formula, space group, theory, calculated VBM–CBM gap [eV]
CsH3Mg, R-3m, r2SCAN meta-GGA, 3.3
Pt4SiTh, P6/mmm, GGA-PBEsol, 0.0